Calculated properties

According to r2SCAN+D3(BJ), BiSbSeTe2 in P2/m has a unit-cell volume of 319.9 Å³ and a number of formula units Z of 2.
According to r²SCAN, Au2CuGa2 in Fmm2 has a unit-cell volume (20 atoms) of 320.4 Å³.
At the GGA-PBEsol level, Cs2TeBr6 in I4/mmm shows a unit cell volume of 642.8 Å³ and a number of formula units Z of 2.
At the DFT-LDA level, hexagonal Zr6Ge2Al in P-62m, no. 189 shows a volume of the unit cell (9 atoms) of 175.3 Å³.
At the r2SCAN-L level, demicheleite-(I) (BiSI) shows a cell volume V of 391.4 Å³, a number of atoms in the cell of 12 and a volume per atom of 32.62 Å³.
According to GGA-PBEsol, rock salt TiC has a volume of the unit cell (8 atoms) of 79.12 Å³.
At the TM level, tetragonal CdMg3N2O in P4/mmm, no. 123 shows a unit cell volume of 82.16 Å³ and a number of formula units Z of 1.
At the revPBE+D3 level, Cr3Si-type AlNb3 shows a unit cell volume (8 atoms) of 132.4 Å³ and a volume per atom of 16.55 Å³.
According to DFT-LDA, rhombohedral Cd2SeTe in R3m, no. 160 has a unit cell volume (hexagonal axes) of 723.5 Å³ and a number of atoms in the cell of 24.
At the GGA-PBEsol level, rhombohedral Ga2IrBa in R-3m, no. 166 shows a conventional cell volume (hexagonal axes, Z = 3) of 278.6 Å³.
According to MACE-MPA-0 (machine-learned potential), orthorhombic WLuO4 in Cmmm, no. 65 has a unit cell volume of 156.7 Å³ and a number of atoms in the cell of 12.
At the r2SCAN+rVV10 level, Ga4Sb3As in I-42m shows a cell volume V (16 atoms) of 429.6 Å³.
At the PET-OMat-S (machine-learned potential) level, orthorhombic Ru4OsCrV6 in Immm, no. 71 shows a cell volume of 321.3 Å³ and a number of formula units Z of 2.
At the HSE level, trigonal Mg2PI in P-3m1, no. 164 shows a unit cell volume (Z = 2) of 211.5 Å³ and a volume per atom of 26.44 Å³.
According to r2SCAN0, orthorhombic MgNaF3 in Pnma, no. 62 has a volume of the conventional unit cell of 218.2 Å³ and a number of formula units Z of 4.
At the GGA-PBEsol level, cubic AlCd2Zr in Fm-3m, no. 225 shows a conventional cell volume (16 atoms) of 313.5 Å³.
At the GGA-PBE level, cubic Hg2YLu in Fm-3m, no. 225 shows a unit-cell volume of 402.6 Å³, a number of atoms in the cell of 16 and a volume per atom of 25.16 Å³.
According to PET-OMat-S (machine-learned potential), Sc3HfN4 in Cmmm has a unit-cell volume of 184.5 Å³ and a number of formula units Z of 2.
At the HSE level, wolframite NbInO4 shows a cell volume (Z = 2) of 144.3 Å³.
According to r²SCAN, K4B10O15(OH)4 in C2/c has a cell volume (148 atoms) of 1628 Å³.
According to GGA-PBEsol, Zr3B4 in Immm has a unit cell volume of 165.7 Å³ and a number of formula units Z of 2.
According to GGA-PBEsol, hexagonal Sn2AuZr6 in P-62m, no. 189 has a unit cell volume (9 atoms) of 195.8 Å³.
According to GGA-PBEsol, tetragonal NiNb in P4/mmm, no. 123 has a unit-cell volume of 27.58 Å³ and a number of formula units Z of 1.
According to r2SCAN+U, triclinic V2O6H3 in P-1, no. 2 has a volume of the conventional unit cell (Z = 8) of 877.4 Å³.
According to GGA-PBEsol, orthorhombic Sc8TeSe3 in Amm2, no. 38 has a unit cell volume (24 atoms) of 470.1 Å³.
At the SCAN level, hexagonal ZnCdSSe in P6_3mc, no. 186 shows a conventional cell volume of 190.1 Å³ and a number of atoms in the cell of 8.
According to GFN1-xTB (tight binding), monoclinic Si4Ge3Sn in Pm, no. 6 has a volume of the conventional unit cell of 191.0 Å³ and a number of formula units Z of 1.
At the r2SCAN+SOC level, orthorhombic PbSnIn2Ag8Sb4 in Cmmm, no. 65 shows a cell volume of 745.1 Å³ and a number of atoms in the cell of 32.
According to r²SCAN, Ti3AuN in Pm-3m has a volume of the unit cell of 69.75 Å³ and a number of atoms in the cell of 5.
According to PET-OMAD-S (machine-learned potential), rhombohedral Cd2Sn2SeTe3 in R-3m, no. 166 has a volume of the conventional unit cell (hexagonal axes, 24 atoms) of 662.2 Å³.
According to SevenNet-l3i5 (machine-learned potential), monoclinic SnO2 in C2/m, no. 12 has a volume of the unit cell (Z = 6) of 239.5 Å³ and a volume per atom of 13.31 Å³.
At the r2SCAN+rVV10 level, monoclinic HgSrKI5 in C2/c, no. 15 shows a volume of the unit cell (Z = 4) of 1457 Å³ and a volume per atom of 45.52 Å³.